Computed values

r2SCAN meta-GGA run on Ca2Ag3ZnAl4 [P-4m2] finished: Ca-3d N(E_F) per eV per Ca atom = 0.43, Ag-4d N(E_F) per eV per Ag atom = 0.065, Zn-3d N(E_F) per eV per Zn atom = 0.014, Al-3p N(E_F) per eV per Al atom = 0.57
r²SCAN+rVV10 run on La5NSe4 [I4/mmm] finished: La-5d N(E_F) per eV per La atom = 0.69, La-4f N(E_F) per eV per La atom = 0.13, N-2p N(E_F) per eV per N atom = 0.052, Se-4p N(E_F) per eV per Se atom = 0.065
r2SCAN meta-GGA run on La8RhPt2 [C2/m] finished: La-5d N(E_F) per eV per La atom = 0.93, La-4f N(E_F) per eV per La atom = 0.099, Rh-4d N(E_F) per eV per Rh atom = 0.15, Pt-5d N(E_F) per eV per Pt atom = 0.12
r2SCAN meta-GGA run on Sc8CP3Te3 [R-3m] finished: Sc-3d N(E_F) per eV per Sc atom = 1.24, C-2p N(E_F) per eV per C atom = 0.037, P-3p N(E_F) per eV per P atom = 0.070, Te-5s N(E_F) per eV per Te atom = 0.007, Te-5p N(E_F) per eV per Te atom = 0.093
r2SCAN meta-GGA run on Ni2NbAl [P63/mmc] finished: Ni-3d N(E_F) per eV per Ni atom = 0.51, Nb-4d N(E_F) per eV per Nb atom = 0.70, Al-3p N(E_F) per eV per Al atom = 0.25
r2SCAN meta-GGA run on Rh2RuO6 [P42/mnm] finished: Rh-4d N(E_F) per eV per Rh atom = 0.60, Ru-4d N(E_F) per eV per Ru atom = 0.53, O-2p N(E_F) per eV per O atom = 0.23
r2SCAN meta-GGA run on Y2Pt2In [P4/mbm] finished: Y-4d N(E_F) per eV per Y atom = 0.66, Pt-5d N(E_F) per eV per Pt atom = 0.18, In-5s N(E_F) per eV per In atom = 0.044, In-5p N(E_F) per eV per In atom = 0.70
r2SCAN meta-GGA run on YSc2Au2 [P4/mbm] finished: Y-4d N(E_F) per eV per Y atom = 1.75, Sc-3d N(E_F) per eV per Sc atom = 1.51, Au-5d N(E_F) per eV per Au atom = 0.090